Simulation summary

When TaTi3Co12 [Immm] (at 4.5 GPa) is calculated with PBEsol+DMFT, the Sommerfeld parameter γ is 120.45 mJ/(mol K²).
When CoRh$_{2}$ [C2/m] (+1.5% uniaxial strain along [010], other dimensions held) is calculated with PBEsol+DMFT, the Sommerfeld parameter γ is 30.27 mJ/(mol K²).
When T′-La2CuO4 [I4/mmm] is calculated with PBEsol+DMFT, the Sommerfeld parameter γ is 2.667 mJ/(mol K²).
When Co2Al2SiGe [P4mm] (1 + 1 superlattice) is calculated with PBEsol+DMFT, the Sommerfeld parameter γ is 8.598 mJ/(mol K²).
When C$_{3}$Ta$_{2}$TiW [R3m] is calculated with PBEsol+DMFT, the Sommerfeld parameter γ is 9.058 mJ/(mol K²).
When Pd$_{3}$Rh$_{2}$ [R$\bar{3}$m] is calculated with PBEsol+DMFT, the Sommerfeld parameter γ is 22.065 mJ/(mol K²).
We ran PBEsol+DMFT on Co$_{4}$Ni$_{2}$Pd [Cm] and found that its Sommerfeld parameter γ is 139.51 mJ/(mol K²).
When HfSe$_{2}$Te$_{2}$Ti [P3m1] is calculated with PBEsol+DMFT, the Sommerfeld parameter γ is 4.674 mJ/(mol K²).
We ran PBEsol+DMFT on ordered Ta$_{0.5}$Nb$_{1.5}$Se [P4mm] and found that its Sommerfeld parameter γ is 4.695 mJ/(mol K²).
We ran PBEsol+DMFT on L12 Pd$_{3}$Sn (-0.75% biaxial strain in the (111) plane) and found that its Sommerfeld parameter γ is 1.504 mJ/(mol K²).
When MoSSe$_{3}$V [P3m1] is calculated with PBEsol+DMFT, the Sommerfeld parameter γ is 14.634 mJ/(mol K²).
When Ba$_{4}$NiPdSr$_{6}$ [Pmmm] is calculated with PBEsol+DMFT, the Sommerfeld parameter γ is 31.28 mJ/(mol K²).